Simulation summary

Crystal, Space group, Method, Remark, Result
orthorhombic Mg₂CdZnTe₂Se₂, Pmm2, DFT-LDA, -, electron effective mass 0.13 mₑ
LiSrIrF6, P312, r2SCAN shifted to the HSE06 gap+SOC, -, n(0) 1.53; high-frequency dielectric constant 2.34; refractive index at a wavelength of 589 nm 1.54; birefringence Δn at long wavelengths 0.004; birefringence Δn at 589 nm 0.004; νd 75
trigonal NbRuMo₄, P3m1, HSE, -, E_form -0.03 eV atom⁻¹
cubic Cr₂₃C₆, Fm-3m, r²SCAN, the magnetic order is undecided, magnetic moment per atom 0.06 μB/atom
cubic Ba₃Pt₄Zn₄, I-43m, r²SCAN, -, Vzz at the Ba nucleus -13.2 ×10²¹ V/m²; EFG asymmetry parameter η at the Ba site 0.00; absolute value of eQV_zz/h at the barium nucleus 75.1 MHz; highest-frequency Ba NQR line 37.5 MHz; Vzz at the Zn nucleus -1.75 ×10²¹ V/m²; EFG asymmetry parameter η at the Zn site 0.00
orthorhombic BaCoO₂Cl, Cmcm, r2SCAN+U, -, average Ba Bader charge 1.64 e; average Co Bader charge 1.45 e; average O Bader charge -1.13 e; average Cl Bader charge -0.83 e
rhombohedral ScZr₂Ru₄Al, R-3m, r²SCAN, -, average Sc Bader charge 1.51 e; average Zr Bader charge 1.54 e; average Ru Bader charge -1.54 e; average Al Bader charge 1.55 e
Pd–InAlAs₂(001) interface, -, r²SCAN, -, specific interface energy γi -1.34 J/m²